Computed values

| crystal | symmetry | method | result |
|---|---|---|---|
| Ce$_2$InGe$_2$ | P4/mbm | r²SCAN | indium 5p occupation number per atom 1.8; indium 5p band centre (filled states only, Fermi level at zero) -2.56 eV; germanium 4s occupation number per atom 1.3; germanium 4s band centre (filled states only, Fermi level at zero) -8.51 eV; germanium 4p occupation number per atom 2.7; germanium 4p band centre (filled states only, Fermi level at zero) -2.54 eV |
| CsHgTaCl6 | P312 | r2SCAN+rVV10 | cesium 5p occupation number per atom 6.0; occupied Cs 5p band center relative to the valence band maximum -7.76 eV; mercury 5d occupation number per atom 10; occupied Hg 5d band center relative to the valence band maximum -4.04 eV; tantalum 5d occupation number per atom 3.3; chlorine 3p occupation number per atom 5.4 |
| PbLaO$_2$Cl | P2$_1$/m | r²SCAN | lanthanum 4f occupation number per atom 0.2; occupied La 4f band center relative to the valence band maximum -1.71 eV; oxygen 2p occupation number per atom 4.8; occupied O 2p band center relative to the valence band maximum -1.88 eV; chlorine 3p occupation number per atom 5.5; occupied Cl 3p band center relative to the valence band maximum -2.69 eV |
| ScRh2Cu | P4/mmm | r²SCAN | scandium 3d occupation number per atom 1.9; scandium 3d band centre (filled states only, Fermi level at zero) -2.53 eV; rhodium 4d occupation number per atom 8.4; rhodium 4d band centre (filled states only, Fermi level at zero) -2.31 eV; copper 3d occupation number per atom 9.7; copper 3d band centre (filled states only, Fermi level at zero) -2.79 eV |
| CsIn$_2$ZrCl$_8$ | P$\bar{1}$ | r2SCAN+rVV10 | chlorine 3p occupation number per atom 5.4; chlorine 3p band centre (filled states only, Fermi level at zero) -4.25 eV |
| Rb$_3$La$_2$NpSe$_6$ | C2/m | r2SCAN+rVV10 | neptunium 5f occupation number per atom 4.2; occupied Np 5f band center relative to the valence band maximum -0.33 eV; selenium 4p occupation number per atom 4.8; occupied Se 4p band center relative to the valence band maximum -2.29 eV |
| Ba$_2$LuO$_4$ | I4/mmm | r²SCAN | barium 5p occupation number per atom 5.9; barium 5p band centre (filled states only, Fermi level at zero) -10.90 eV; lutetium 5d occupation number per atom 1.5; lutetium 5d band centre (filled states only, Fermi level at zero) -2.32 eV; lutetium 4f occupation number per atom 13.9; lutetium 4f band centre (filled states only, Fermi level at zero) -2.14 eV |
| Sc$_3$ZrRu$_2$ | P4/mmm | r²SCAN | scandium 3d occupation number per atom 1.8; scandium 3d band centre (filled states only, Fermi level at zero) -1.75 eV; zirconium 4d occupation number per atom 3.2; zirconium 4d band centre (filled states only, Fermi level at zero) -0.96 eV; ruthenium 4d occupation number per atom 7.6; ruthenium 4d band centre (filled states only, Fermi level at zero) -1.90 eV |
| Ce6Ru2Hg | C2/m | r²SCAN | cerium 5d occupation number per atom 2.5; cerium 5d band centre (filled states only, Fermi level at zero) -1.75 eV; cerium 4f occupation number per atom 1.1; cerium 4f band centre (filled states only, Fermi level at zero) -0.72 eV; ruthenium 4d occupation number per atom 7.1; ruthenium 4d band centre (filled states only, Fermi level at zero) -2.68 eV |
| CaV$_4$O$_8$ | C2/m | r2SCAN+U | vanadium 3d occupation number per atom 3.0; occupied V 3d band center relative to the valence band maximum -3.49 eV; oxygen 2p occupation number per atom 5.0; occupied O 2p band center relative to the valence band maximum -4.52 eV |
| Gd$_4$FeO$_4$Se$_4$ | C2/m | r²SCAN | oxygen 2p occupation number per atom 4.9; oxygen 2p band centre (filled states only, Fermi level at zero) -3.77 eV; selenium 4p occupation number per atom 4.6; selenium 4p band centre (filled states only, Fermi level at zero) -2.01 eV |
| C$_{17}$H$_{12}$N$_2$ | P$\bar{1}$ | r2SCAN+rVV10 | carbon 2p occupation number per atom 2.8; occupied C 2p band center relative to the valence band maximum -4.59 eV; hydrogen 1s occupation number per atom 0.7; occupied H 1s band center relative to the valence band maximum -5.16 eV; nitrogen 2p occupation number per atom 3.5; occupied N 2p band center relative to the valence band maximum -3.46 eV |
| LiAuSn | P6$_3$/mmc | r²SCAN | gold 5d occupation number per atom 9.6; gold 5d band centre (filled states only, Fermi level at zero) -5.22 eV; tin 5s occupation number per atom 1.6; tin 5s band centre (filled states only, Fermi level at zero) -7.60 eV; tin 5p occupation number per atom 3.1; tin 5p band centre (filled states only, Fermi level at zero) -3.31 eV |
| La$_4$Pd$_{12}$As | Im$\bar{3}$m | r²SCAN | arsenic 4s occupation number per atom 1.5; arsenic 4s band centre (filled states only, Fermi level at zero) -12.40 eV; arsenic 4p occupation number per atom 3.6; arsenic 4p band centre (filled states only, Fermi level at zero) -4.44 eV |
| LaPd6P4 | P-6m2 | r²SCAN | phosphorus 3p occupation number per atom 3.5; phosphorus 3p band centre (filled states only, Fermi level at zero) -4.56 eV |
| ZrTe$_2$At$_2$ | P$\bar{1}$ | r2SCAN+rVV10 | astatine 6p occupation number per atom 5.2; occupied At 6p band center relative to the valence band maximum -2.31 eV |